First-principles data

nickel monogermanide (No. 198) / PET-MAD-S 1.6 (machine-learned potential) / cell volume V (Z = 4): 103.1 Å³ / volume per atom: 12.89 Å³
InGa3SbAs3 (Pm) / SG4 / cell volume: 202.5 Å³ / number of atoms in the cell: 8
Y$_7$Ir$_2$S$_2$ (No. 44) / DFT-r2SCAN / unit cell volume (Z = 2): 530.0 Å³
CdHg$_4$Se$_5$ (No. 44) / DFT-PBEsol / volume of the conventional unit cell: 574.1 Å³ / number of formula units Z: 2 / volume per atom: 28.70 Å³
PbSnSeTe (P4/mmm) / TPSS / cell volume: 125.4 Å³ / number of formula units Z: 1
CdZn2HgSTe3 (Amm2) / Stillinger-Weber (force field) / cell volume V: 456.7 Å³ / number of atoms in the cell: 16
Cs2Ca2BrCl5 (Amm2) / r²SCAN+rVV10 / unit cell volume (20 atoms): 616.4 Å³
carbon dioxide (No. 167) / PET-OMAD-S+D3(BJ) (machine-learned potential) / unit cell volume (hexagonal axes, Z = 24): 1067 Å³ / volume per atom: 14.82 Å³
Mo$_3$Rh (No. 71) / DFT-PBEsol / volume of the conventional unit cell: 119.7 Å³ / number of formula units Z: 2 / volume per atom: 14.97 Å³
V$_2$CrB$_6$ (No. 191) / DFT (LDA) (remark: doubtful) / unit cell volume: 66.55 Å³ / number of formula units Z: 1
AuRhSe2 (P63/mmc) / SevenNet-0 (machine-learned potential) / unit cell volume: 185.3 Å³ / number of atoms in the cell: 8
Bi3In2Ga3O12 (Ia-3d) / DFT-r2SCAN / volume of the unit cell: 2115 Å³ / number of formula units Z: 8
Ge$_2$TaO$_6$ (No. 14) / DFT-r2SCAN / volume of the unit cell (36 atoms): 365.0 Å³ / volume per atom: 10.14 Å³
Ga$_2$SbBi (No. 160) / PET-MAD-S 1.6 (machine-learned potential) / unit cell volume (hexagonal axes, 12 atoms): 366.4 Å³
Li$_2$TaNbO$_6$ (No. 146) / SevenNet-l3i5 (machine-learned potential) / volume of the conventional unit cell (hexagonal axes): 330.5 Å³ / number of formula units Z: 3
AlThTe3 (R-3) / r²SCAN+rVV10 / volume of the unit cell (hexagonal axes): 1079 Å³ / number of atoms in the cell: 30
Zr$_5$TiGa$_2$C$_2$ (No. 38) / DFT-HSE06 / volume of the unit cell: 342.6 Å³ / number of atoms in the cell: 20 / volume per atom: 17.13 Å³
InGaAsSb (No. 160) / PET-OMAD-S (machine-learned potential) / unit cell volume (hexagonal axes): 342.7 Å³ / number of formula units Z: 3
Ba$_6$Al$_3$InO$_{12}$ (No. 38) / MACE-MPA-0 (machine-learned potential) / cell volume V: 701.9 Å³ / number of formula units Z: 2
Sr$_2$ZrTiO$_6$ (No. 123) / MACE-MPA-0 (machine-learned potential) / volume of the conventional unit cell (10 atoms): 135.8 Å³
Pt$_4$NiCu$_3$ (No. 123) / DFT-r2SCAN / unit cell volume: 107.1 Å³ / number of atoms in the cell: 8
Sr$_3$P$_2$O$_2$S$_6$ (No. 147) / DFT-HSE06 / cell volume: 298.2 Å³ / number of formula units Z: 1 / volume per atom: 22.94 Å³
Mg$_3$ZnS$_3$Se (No. 6) / PET-MAD-S 1.6+D3(BJ) (machine-learned potential) / unit cell volume (8 atoms): 179.3 Å³
In$_2$PAs (No. 8) / DFT-PBE / conventional cell volume (24 atoms): 667.7 Å³ / volume per atom: 27.82 Å³
HfTiNbN$_3$ (No. 164) / PET-OMAD-S (machine-learned potential) / unit cell volume: 124.9 Å³ / number of atoms in the cell: 12
Gd4GeO4 (I4/m) / DFT-r2SCAN / unit cell volume: 330.8 Å³ / number of atoms in the cell: 18
WMn$_2$Si (No. 225) / DFT (LDA) / volume of the unit cell: 185.0 Å³ / number of atoms in the cell: 16
Hf3TiC2Sb2 (P3m1) / DFT-r2SCAN / conventional cell volume (8 atoms): 133.9 Å³
cubic Laves phase LuAl$_2$ (No. 227) / MACE-MPA-0 (machine-learned potential) / unit-cell volume: 464.7 Å³ / number of formula units Z: 8
Li$_2$Zn$_2$(CO$_3$)$_3$ (No. 5) / DFT-r2SCAN / cell volume V (32 atoms): 299.5 Å³ / volume per atom: 9.360 Å³
HgCd$_2$S$_3$ (No. 44) / DFT-r2SCAN / cell volume (Z = 2): 307.2 Å³
Hf2LuNaO6 (R3) / r²SCAN+rVV10 / unit cell volume (hexagonal axes, Z = 3): 387.3 Å³ / volume per atom: 12.91 Å³